Computed values

| crystal | symmetry | system | theory | remark | result | expt. |
|---|---|---|---|---|---|---|
| TiZn$_2$ on a GaN(0001) substrate | - | - | r2SCAN with HSE06 band edges | this method failed its lab check | Schottky barrier Φ$_n$ 0.40 eV; Schottky barrier Φ$_p$ 2.75 eV | - |
| hexagonal La(0001)/tetragonal Cr$_5$B$_3$(112) | - | - | r2SCAN+rVV10 | - | work of separation (WoS) 3.64 J/m^2; minimum atom–atom distance between film and substrate 2.61 Å; work function difference (La minus Cr$_5$B$_3$) -1.63 eV | - |
| NiCu14Sn | Amm2 | - | r2SCAN | - | Ni 3d partial density of states at the Fermi level per eV per Ni atom 0.61; Cu 3d partial density of states at the Fermi level per eV per Cu atom 0.099; Sn 5s partial density of states at the Fermi level per eV per Sn atom 0.049; Sn 5p partial density of states at the Fermi level per eV per Sn atom 0.44 | - |
| Ni$_2$Y$_3$Ge$_3$ | Cmcm | - | r2SCAN | - | unscreened Drude plasma energy 2.68 eV; lowest of the three principal unscreened plasma energies 2.14 eV; lowest plasmon frequency 15.59 eV; solar absorptance α$_s$ (opaque) 51 %; VLT (10 nm film) 30 %; width of the hyperbolic frequency range 0.00 eV | - |
| PtNiMnV | Pmmm | - | r2SCAN | metallic, and in good metals electrons carry most of the heat | ratio of bulk to shear moduli (K/G) 1.71; longitudinal acoustic velocity 5.31 km s⁻¹; shear wave velocity 3.04 km s⁻¹; Debye-averaged speed of sound 3.38 km s⁻¹; Debye temperature 426 K; minimum phonon thermal conductivity 1.1 W m-1 K-1 | - |
| FeMg$_4$O$_5$ | P$\bar{1}$ | - | r2SCAN+U | - | energy above the convex hull 11 meV/atom; ρ 4.08 g cm⁻³ | - |
| Ti6TaAlC4 | P-6m2 | - | HSE06 | - | mean atomic volume 13 A^3/atom | - |
| MgCuAg$_2$Ba$_2$F$_{14}$ | C2/c | - | r2SCAN | - | elastic stiffness C11 85.8 GPa; elastic stiffness C12 51.4 GPa; elastic stiffness C13 38.1 GPa; elastic stiffness C22 109 GPa; elastic stiffness C23 52.5 GPa; elastic stiffness C33 99.4 GPa | - |
| AlIn$_2$As$_3$ | Cc | - | r2SCAN | - | computed VBM–CBM gap 0.9 eV | - |
| Mo$_3$Nb$_2$Ta$_2$ | R$\bar{3}$m | - | r2SCAN | - | interband contribution to ε$_2$ at 0.5 eV 55; interband contribution to ε$_2$ at 0.75 eV 33; interband contribution to ε$_2$ at 1 eV 27; interband contribution to ε$_2$ at 1.25 eV 26; interband contribution to ε$_2$ at 1.5 eV 28; interband contribution to ε$_2$ at 2 eV 26 | - |
| Ca2BeP2 | Cmc21 | - | r2SCAN | - | energy above the convex hull 29 meV/atom; cohesive energy per atom 4.07 eV per atom; ρ 2.37 g cm⁻³ | - |
| Zn$_2$Ru$_2$CaB | P4/mmm | - | r2SCAN | - | Ca 3d partial density of states at the Fermi level per eV per Ca atom 0.26; Ru 4d partial density of states at the Fermi level per eV per Ru atom 1.36; Zn 3d partial density of states at the Fermi level per eV per Zn atom 0.024; B 2p partial density of states at the Fermi level per eV per B atom 0.13 | - |
| Mg$_3$B$_2$O$_6$ | Pnnm | - | r2SCAN | - | ρ 3.10 g cm⁻³; formation energy with respect to competing phases -11 meV/atom; cohesive energy per atom 6.03 eV per atom | density 3.11 g/cm³ (kotoite) |
| Ta$_2$CSe$_2$ | P3m1 | (0001) facet | vdW-DF-cx | - | surface energy per unit area 0.2 J/m^2 | - |
| BiCa$_3$P | P2$_1$/m | - | r2SCAN+rVV10 | - | mean atomic volume 32 A^3/atom | - |
| ZnGaAlS2O2 | C2 | +2% biaxial strain in the (001) plane, other dimensions held | HSE06 | - | lowest zone-centre optic mode frequency (negative when imaginary) 98.12 cm⁻¹ | - |